Computed values

Within PET-MAD-S 1.6 (machine-learned potential), TiVCSi (space group No. 25) is found to have a unit cell volume (8 atoms) of 101.3 Å³.
GaAl2BP4 (space group Amm2) was studied in PET-OMAD-S (machine-learned potential), where its unit cell volume equals 287.4 Å³, its number of atoms in the cell equals 16 and its volume per atom equals 17.96 Å³.
Within HSE, Ba<sub>3</sub>Y<sub>4</sub>O<sub>9</sub> (space group No. 146) is found to have a unit cell volume (hexagonal axes) of 812.5 Å³, a number of atoms in the cell of 48 and a volume per atom of 16.93 Å³.
Within r2SCAN, at 300 K with vibrations, filled skutterudite CeFe4P12 (space group Im-3) is found to have a unit cell volume (34 atoms) of 471.9 Å³ and a volume per atom of 13.88 Å³.
Within r²SCAN, ScBO<sub>3</sub> (scandium borate) (space group No. 63) is found to have a unit cell volume of 208.6 Å³, a number of atoms in the cell of 20 and a volume per atom of 10.43 Å³.
Within r2SCAN+D3(BJ), K<sub>3</sub>AuSeS (space group No. 161) is found to have a unit cell volume (hexagonal axes) of 1163 Å³ and a number of formula units Z of 6.
Within GGA-PBE, CsRbI<sub>2</sub> (space group No. 164) is found to have a unit cell volume of 225.7 Å³, a number of formula units Z of 1 and a volume per atom of 56.42 Å³.
Within SevenNet-l3i5 (machine-learned potential), RuIr<sub>5</sub>Ga<sub>4</sub> (space group No. 123) is found to have a unit cell volume of 144.7 Å³, a number of atoms in the cell of 10 and a volume per atom of 14.47 Å³.
SnSi<sub>3</sub>Ge<sub>4</sub> (space group No. 215) was studied in CHGNet 0.3.0 (machine-learned potential), where its unit cell volume equals 190.4 Å³, its number of formula units Z equals 1 and its volume per atom equals 23.80 Å³.
calcite-type AlBO3 (space group R-3c) was studied in r²SCAN, where its unit cell volume (hexagonal axes, Z = 6) equals 237.3 Å³.
Na4AlSi7ON11 (space group P31) was studied in r²SCAN, where its unit cell volume equals 763.9 Å³ and its number of formula units Z equals 3.
Ga<sub>2</sub>BN<sub>2</sub>P (space group No. 44) was studied in HSE, where its unit cell volume (12 atoms) equals 138.7 Å³.
Pt4AgTi5 (space group Pmmm) was studied in HISS, where its unit cell volume equals 153.6 Å³ and its number of atoms in the cell equals 10.
Within HSE06+D3, As4Te3S3 (space group Pmc21) is found to have a unit cell volume of 466.0 Å³ and a number of formula units Z of 2.
Within GFN1-xTB (tight binding), Ge3C (space group Pmn21) is found to have a unit cell volume (8 atoms) of 144.9 Å³.
Ca<sub>4</sub>NiCu<sub>3</sub> (space group No. 25) was studied in PET-OMat-S (machine-learned potential), where its unit cell volume equals 185.0 Å³ and its number of atoms in the cell equals 8.
Within r²SCAN, CsKZnO2 (space group I4mm) is found to have a unit cell volume (Z = 2) of 238.9 Å³.
Within r2SCAN+D4, CuAlBr<sub>2</sub>Cl<sub>2</sub> (space group No. 5) is found to have a unit cell volume of 315.1 Å³, a number of atoms in the cell of 12 and a volume per atom of 26.26 Å³.
BaPbPI (space group No. 25) was studied in GGA-PBE, where its unit cell volume (4 atoms) equals 195.7 Å³.
Sr<sub>2</sub>Cu<sub>3</sub>O<sub>5</sub> (space group No. 65) was studied in SevenNet-0 (machine-learned potential), where its unit cell volume equals 271.2 Å³ and its number of atoms in the cell equals 20.
Within r2SCAN+rVV10, Rb<sub>2</sub>AgTaS<sub>4</sub> (space group No. 70) is found to have a unit cell volume of 1855 Å³ and a number of formula units Z of 8.
Li<sub>4</sub>Cu<sub>5</sub>O<sub>10</sub> (space group No. 12) was studied in r²SCAN, where its unit cell volume (Z = 2) equals 365.9 Å³.
Within GGA-PBEsol, BaCa<sub>3</sub>Ag<sub>2</sub> (space group No. 99) is found to have a unit cell volume (6 atoms) of 190.9 Å³ and a volume per atom of 31.81 Å³.
Within r²SCAN, CdZnSbAs (space group No. 14) is found to have a unit cell volume of 386.6 Å³ and a number of formula units Z of 4.
Within GGA-PBEsol, Ca<sub>2</sub>ScWS<sub>3</sub>O<sub>3</sub> (space group No. 1) is found to have a unit cell volume (Z = 1) of 168.2 Å³.
BeCd<sub>4</sub>Se<sub>2</sub>Te<sub>3</sub> (space group No. 8) was studied in PBE0, where its unit cell volume (20 atoms) equals 594.2 Å³ and its volume per atom equals 29.71 Å³.
alpha-quartz silica was studied in LDA, where its unit cell volume (9 atoms) equals 103.3 Å³.
Ba<sub>2</sub>Sc<sub>2</sub>O<sub>5</sub> (space group No. 123) was studied in SevenNet-0 (machine-learned potential), where its unit cell volume equals 145.4 Å³ and its number of atoms in the cell equals 9.
Mg5Rh3 (space group Cmmm) was studied in r²SCAN, where its unit cell volume equals 252.5 Å³, its number of formula units Z equals 2 and its volume per atom equals 15.78 Å³.
Cd<sub>3</sub>F<sub>2</sub>Br<sub>3</sub>Cl (space group No. 42) was studied in GGA-PBE, where its unit cell volume (Z = 4) equals 1099 Å³.
PtNi<sub>3</sub> (space group No. 10) was studied in GGA-PBE, where its unit cell volume (Z = 1) equals 49.82 Å³.
Within EAM (force field), Fe<sub>2</sub>PtPd (space group No. 65) is found to have a unit cell volume of 103.8 Å³ and a number of formula units Z of 2.